{"formula": "Cu3Ga2Sn", "sg": "Amm2", "xc": "r²SCAN", "V/N [A^3/atom]": 15.5}
{"formula": "BaNi2SiO6", "sg": "R-3m", "xc": "r2SCAN+U", "remark": "the magnetic order is undecided", "maximum atomic magnetic moment μ_max [Bohr magnetons]": 1.68, "J_s [T]": 0.04, "spin polarization ratio at the Fermi energy (absolute value) [%]": 55, "energy of the lowest non-ferromagnetic order relative to the ferromagnetic state [meV per magnetic atom]": -4}
{"formula": "cubic BaCl2", "sg": "Fm-3m", "xc": "r2SCAN+rVV10", "constant-volume specific heat capacity at 298 K [J g⁻¹ K⁻¹]": 0.347}
{"formula": "Sc4MgCu2Ag", "sg": "R-3m", "xc": "r²SCAN", "DOS at E_F [per eV per atom]": 0.81}
{"formula": "Fe (100)/Ba3In2O6 (001)", "xc": "r2SCAN+rVV10", "shortest interatomic distance across the interface [angstrom]": 1.90, "interfacial dipole [eV]": 1.19}
{"formula": "Ca5Pt4Ag", "sg": "P4/mmm", "xc": "r²SCAN", "CIELAB lightness L*": 88, "colour parameter a*": -1, "color parameter b*": 8, "chroma C*": 9}
{"formula": "C15H13NO5", "sg": "P1", "xc": "r2SCAN+rVV10 shifted to the HSE06 gap", "real part of the refractive index at 589 nm with the electric field 23° off the a axis": 1.68, "refractive index (589 nm, 54° from c)": 1.82, "refractive index (589 nm, 43° from c)": 2.01}
{"formula": "Ba2CoRhGa6", "sg": "R-3m", "xc": "r²SCAN", "calculated energy band gap [eV]": 0.00}